formula & symmetry & system & functional & result \\
\hline
AsMnO$_8$Y$_2$ & No. 119 & - & r2SCAN+U & elastic constant (C11) 236 GPa; elastic constant (C12) 49.0 GPa; elastic constant (C13) 92.2 GPa; elastic constant (C33) 329 GPa; elastic constant (C44) 59.2 GPa; elastic constant (C66) 17.9 GPa \\
CuZnAuO4 & Imma & - & hybrid DFT (HSE06) & calculated least direct gap 1.91 eV; calculated band gap with spin-orbit coupling 1.34 eV; calculated least direct gap with spin-orbit coupling 1.85 eV \\
Hf4NiCu & P4/mmm & - & DFT (r2SCAN) & mean Bader basin volume (Hf) 17.5 Å³; mean Bader basin volume (Ni) 18.2 Å³; mean Bader basin volume (Cu) 18.7 Å³ \\
SeSn$_2$Te & No. 31 & uniaxial [100] strain of +0.8% & r2SCAN+rVV10 & volume 30.1 Å³/atom \\
Ge$_{13}$Ir$_4$Nd$_3$ & No. 223 & - & DFT (r2SCAN) & states at Fermi level with spin-orbit coupling 0.36 per eV per atom \\
Ag$_4$Br$_5$Fr & No. 71 & - & PET-MAD-S 1.6 (machine-learned potential) & lowest optical phonon at the zone centre (negative if imaginary) -71.83 cm⁻¹ \\
PdPtSb$_2$ & No. 164 & - & DFT (r2SCAN) & width of hyperbolic range 0.00 eV; mean interband ε2 from 800 to 2500 nm 38 \\
AlIr$_2$Sr$_2$ & No. 71 & - & DFT (r2SCAN) & calculated band gap 0.00 eV \\
Hf3Co8Ga & R3m & - & DFT (r2SCAN) & bulk modulus 179 GPa \\
Cu2Au & Pnma & - & DFT (r2SCAN) & resistivity times mean free path along worst axis 10.9 ×10⁻¹⁶ Ω m² \\
CHf$_2$Ni$_2$Rh$_4$ & No. 139 & - & DFT (r2SCAN) & formation energy -0.67 eV/atom \\
FeV$_5$ & No. 65 & - & DFT (r2SCAN) & plasma frequency 5.12 eV; rms Fermi velocity 3.75 ×10⁵ m/s; resistivity times mean free path 7.67 ×10⁻¹⁶ Ω m²; lowest plasma frequency 3.91 eV; highest plasma frequency 5.64 eV; resistivity times mean free path along best axis 6.27 ×10⁻¹⁶ Ω m² \\